Computed values

crystal, symmetry, case, theory, remark, result
Fe-Al compound Fe5Al3, "Im-3m, #229", +2% biaxial strain in the (001) plane, DFT-PBEsol, -, calculated Eg 0.00 eV
potassium scandium plutonium oxide (K4ScPu3O12), "I4/m, #87", -, r2SCAN+U, -, 3p orbital population per K atom (occupied states) 5.9; DOS-weighted average of E − E_VBM over occupied K 3p states -12.00 eV; 3d orbital population per Sc atom (occupied states) 1.1; DOS-weighted average of E − E_VBM over occupied Sc 3d states -2.71 eV; 6d orbital population per Pu atom (occupied states) 1.6; DOS-weighted average of E − E_VBM over occupied Pu 6d states -3.41 eV
GeSiN2S, "R-3m, #166", -, r2SCAN+rVV10, -, enthalpy of formation -0.49 eV atom⁻¹
strontium gold zinc germanide (SrAuZnGe2), "I-4m2, #119", -, DFT-r2SCAN, -, wavelength of the reflectance dip 700 nm; reflectance R(λ_dip) 43 %
Cd3Te2S, "P3m1, #156", -, DFT-r2SCAN, -, shear modulus G 15 GPa; elastic modulus 40 GPa
Li3Cd2In3, R3m, -, DFT-r2SCAN, -, net magnetic moment μ 0.00 μB per atom
Y-Pt-Zn-Al compound YPt2ZnAl, "I-4m2, #119", -, DFT-r2SCAN, -, incompressibility 133 GPa
Zr3Pt12Al, P4/mmm, -, DFT-r2SCAN, -, ⟨q_Bader⟩(Zr) 1.96 e; ⟨q_Bader⟩(Pt) -0.66 e; ⟨q_Bader⟩(Al) 2.08 e
CSe, "Pnma, #62", -, r2SCAN+D3(BJ), -, cell volume per atom 27.0 Å^3/atom
SrYF5, C2/c, "Cl substituting for F (2-fold site), 1 in 20", DFT-HSE06, -, lattice parameter a 4.509 Å; b 15.72 Å; lattice parameter c 5.773 Å; mean dopant–neighbour distance over the 2 closest atoms 2.684 Å; ΔV_atom/V_atom 5.494 %
sodium lead zirconium sulfide (Na2Pb3ZrS6), "C2/m, #12", -, DFT-r2SCAN, -, 6s orbital population per Pb atom (occupied states) 1.9; DOS-weighted average of E − E_VBM over occupied Pb 6s states -7.23 eV; 6p orbital population per Pb atom (occupied states) 1.5; 4d orbital population per Zr atom (occupied states) 2.5; 3p orbital population per S atom (occupied states) 4.8; DOS-weighted average of E − E_VBM over occupied S 3p states -2.56 eV
gadolinium oxide (Gd2O3), "Ia-3, #206", "neutral gadolinium vacancy defect (v_{Gd}), site 24d at 0.28 0 0.25, Gd-rich", DFT-r2SCAN, -, unrelaxed defect formation energy 15.11 eV; variation of the total magnetic moment 6 μ_B
titanium cobalt arsenide (Ti10CoAs5), "I422, #97", -, DFT-r2SCAN, -, largest atom-resolved magnetic moment 1.19 μ_B; magnetization 0.00 T; abs((N_↑ − N_↓)/(N_↑ + N_↓)) at EF 0.00 %; ferromagnetic stabilization energy relative to the lowest competing magnetic order -5 meV per magnetic atom
PtSc7B24O48, "P1, #1", -, DFT-r2SCAN, -, enthalpy of formation -2.75 eV atom⁻¹
Zr-Zn-Al compound Zr2Zn3Al3, "Pmmm, #47", -, DFT-r2SCAN, -, incompressibility 111 GPa
TaSi, Pnma, +0.5% uniaxial strain along [001], DFT-HSE06, without LO-TO splitting, maximum zone-center phonon frequency (no LO-TO splitting) 449 cm^-1
magnesium tungsten oxide (MgWO4), "P2/c, #13", conduction electrons, r2SCAN + SOC, -, Seebeck coefficient at 300 K and a carrier concentration of 1e+18 cm⁻³ -653 uV/K; Seebeck coefficient at 300 K and a carrier concentration of 1e+19 cm⁻³ -455 uV/K; Seebeck coefficient at 300 K and a carrier concentration of 1e+20 cm⁻³ -262 uV/K; Seebeck coefficient at 300 K and a carrier concentration of 1e+21 cm⁻³ -101 uV/K
"a-HfSiO4–largely disordered AlMg interface, with 7 interfacial O atoms per nm²", -, -, r2SCAN with HSE06 band edges, a learned potential made the glass; doubtful, p-type barrier height 5.038 eV
lithium samarium sulfide (LiSmS2), "R-3m, #166", -, DFT-PBEsol, -, enthalpy of formation -1.71 eV atom⁻¹
Ag-Au compound AgAu7, "Fm-3m, #225", -, DFT-r2SCAN, -, "ħω_p (intraband, unscreened) 8.48 eV; localized surface plasmon resonance quality factor −ε1/ε2 at 633 nm 7.8; absorptance averaged over the solar spectrum in the opaque limit 20 %; fraction of daylight transmitted by a 10-nm-thick film 63 %; mean imaginary dielectric constant ε₂ due to interband transitions at wavelengths of 800 to 2500 nm 3.2"
stibivanite-2O (VSb2O5), -, "neutral vanadium vacancy defect (Va_{V}), V-rich", r2SCAN+U, -, formation energy 5.90 eV
Ca2TlInBr5Cl, P1, -, DFT-PBEsol, -, lowest ω_opt(Γ) (< 0 if imaginary) 35.84 cm^-1; mean clamped-ion dielectric constant 3.847; static refractive index n(0) averaged over directions 1.961
manganese ruthenium arsenide (MnRuAs2), "Pmn2_1, #31", -, r2SCAN + SOC, -, net spin magnetization 0.59 T
Cu-Zn compound Cu3Zn, "P6_3/mmc, #194", -, DFT-r2SCAN, -, "colour parameter L* 91; CIE a* 0.00; CIELAB yellow-blue coordinate b* 12; CIE 1976 a,b chroma 12"
HfSb2, P4/nmm, +4.5% shear strain between [110] and [001], rMS-RPBEl, -, mean density of states in a window of roughly ±0.2 eV centred on EF 0.343 states/eV per atom; strain-induced change in total energy 4.016 meV per atom; τ 1.275 GPa
lithium magnesium hydride (Li6MgH8), "Fm-3m, #225", -, DFT-r2SCAN, -, E_above_hull 20 meV per atom; atomization energy per atom 2.40 eV atom⁻¹; density 0.91 g/cm³
CaYZn3, Cmcm, -, DFT-r2SCAN, -, calcium 3d density of states at the Fermi energy per eV per calcium atom 0.74; yttrium 4d density of states at the Fermi energy per eV per yttrium atom 1.52; zinc 3d density of states at the Fermi energy per eV per zinc atom 0.011
amorphous 52.1HfO2·21.2Al2O3·26.7SiO2, -, -, r2SCAN with HSE06's shift, a learned potential made the glass, calculated Tauc gap energy ET 5.826 eV; real part of the refractive index at 633 nm 1.839
sodium tungsten oxide (Na4WO5), "P-1, #2", -, DFT-r2SCAN, -, Vzz at the W nucleus -24.5 ×10²¹ V/m²; EFG asymmetry (W) 0.21
Fe-Co compound Fe7Co, "Fm-3m, #225", -, r2SCAN+rVV10, "doubtful: the average over energy may be far from the value at the Fermi level itself, and can even change the other way", mean density of states in a window of roughly ±0.2 eV centred on EF 0.852 states/eV per atom
magnesium yttrium copper silicide (MgYCu2Si2), "P-3m1, #164", -, DFT-PBEsol, without LO-TO splitting, maximum zone-center phonon frequency (no LO-TO splitting) 335 cm^-1
Sc3Ag3Te2Se4, "C2/m, #12", -, DFT-HSE06, -, calculated Eg^dir 1.802 eV